Calculations on HgMnSSe (space group R3m, No. 160) with HSEsol yield a magnetic moment per formula unit of 0.00 μB. With r2SCAN+rVV10, we obtain for Na3Pu2SbTe6 (space group C2/m, No. 12) a total magnetic moment of 0.00 μB per formula unit. With r2SCAN+rVV10, we obtain for Mg4MnBi2Te2 (space group P3m1, No. 156) a magnetic moment of 0.00 μB per formula unit. With r2SCAN+rVV10, we obtain for Bi2Ni5O12 (space group C2/m, No. 12) a total magnetic moment per formula unit of 0.00 μB. With DFT (PBEsol), we obtain for MnFeNi6 (space group P4/mmm, No. 123) a magnetic moment of 9.60 μB/formula unit. With r2SCAN meta-GGA, we obtain for AgCr2Se4 (space group Fd-3m, No. 227) a magnetic moment of 5.37 μB/formula unit. With r2SCAN+U+rVV10, we obtain for CuNbO3 (space group R3c) a net moment per formula unit of 0.00 μB. With DFT (PBEsol), we obtain for Co2PtNi2 (space group R3m, No. 160) (remark: another spin order may be lower) a total spin moment of 4.87 μB per formula unit. With r2SCAN meta-GGA, we obtain for Au4AlO2 (space group R-3m, No. 166) a total magnetic moment per formula unit of 0.00 μ_B. Calculations on ZrSBr (space group Pmmn, No. 59) with rev-vdW-DF2 yield a total magnetic moment of 0.00 μB per formula unit. With r2SCAN meta-GGA, we obtain for Ba2LaZrO6 (space group C2/m) a total spin moment per formula unit of 1.0 μB. Calculations on MnPo2 (space group P-3m1) with r2SCAN+rVV10 yield a magnetic moment of 3.2 μB/formula unit. With r2SCAN meta-GGA, we obtain for V6Mo5Fe (space group Immm, No. 71) a magnetic moment of 0.49 μB per formula unit. Calculations on Li3Pu2Cl8 (space group P-1) with r2SCAN meta-GGA yield a magnetic moment per formula unit of 11.00 μB. With HSE06 hybrid DFT, we obtain for indium(I) bromide (space group Fm-3m, No. 225) a magnetic moment of 0.00 μB per formula unit. Calculations on Mg2Pt (space group I4/mcm, No. 140) with DFT (PBEsol) yield a magnetic moment of 0.00 μB per formula unit. With WC, we obtain for CrNbSe4 (space group Pmn2_1, No. 31) (remark: another spin order may be lower) a net moment per formula unit of 2.49 μB. Calculations on BaIr2Ga2 (space group I4/mmm, No. 139) with r2SCAN meta-GGA yield a net magnetisation of 0.00 μB per formula unit. With r2SCAN+rVV10, we obtain for MnSnO4 (space group P2_1/c, No. 14) a total magnetic moment per formula unit of 0.00 μB. Calculations on NaSrLaH6 (space group P3, No. 143) with r2SCAN meta-GGA yield a magnetic moment of 0.00 μB per formula unit. Calculations on Ba2Cu6As3 (space group P-62m, No. 189) with r2SCAN meta-GGA yield a net moment per formula unit of 0.00 μB. With HSE06 hybrid DFT, we obtain for MgGa2SnN4 (space group I-42m, No. 121) a magnetic moment of 0.00 μB/formula unit. Calculations on Fe11Co5 (space group P4/mmm, No. 123) with r2SCAN meta-GGA yield a net magnetic moment of 38.78 μB per formula unit. With r2SCAN meta-GGA, we obtain for MgAu (space group P4_2/mmc, No. 131) a total spin moment of 0.00 μB per formula unit.